FeBeN₂ (I4̄2d)
functional: HSE
calculated band gap: 0.00 eV

SnPb₃Se₂Te₂ (P4/mmm)
functional: LDA
remark: doubtful: it includes the strain energy of another functional's geometry
formation energy: -0.36 eV/atom

AlTi₂N (P6₃/mmc), (101̄3)-oriented surface
functional: r²SCAN
surface energy: 2.19 J/m2

ZnRhCoTi (F4̄3m)
functional: r²SCAN
remark: metallic, and in good metals electrons carry most of the heat
bulk over shear modulus: 2.30
longitudinal sound speed: 5.72 km/s
transverse sound speed: 3.00 km/s
mean sound speed: 3.36 km/s
Debye temperature: 425 K
minimum lattice thermal conductivity: 1.2 W/(m K)

Hf₂NiS₄ (Cm), n-type carriers
functional: HSE06 + SOC
Seebeck coefficient at 900 K (doping 1e+18 per cm³): -352 μV/K
Seebeck coefficient at 900 K (doping 1e+19 per cm³): -514 μV/K
Seebeck coefficient at 900 K (doping 1e+20 per cm³): -327 μV/K
Seebeck coefficient at 900 K (doping 1e+21 per cm³): -145 μV/K

silica (Ibam)
functional: r²SCAN
formation energy: -3.02 eV/atom
measured: SiO2 (α-quartz, P3121): formation enthalpy = -911 kJ/mol (298 K)

Pd₂BaP₂ (I4/mmm)
functional: MS1
formation energy: -0.76 eV/atom

C₁₀H₁₂N₂ (P2₁/c)
functional: HSE
calculated least direct gap: 5.03 eV
calculated band gap with spin-orbit coupling: 5.03 eV